Simulation summary

| Crystal | Space group | Method | Bulk modulus [GPa] |
|---|---|---|---|
| dipotassium ferrate | Pnma | r2SCAN+U | 32 |
| Zr4AuGaN2 | P-6m2 | GGA-PBEsol | 164 |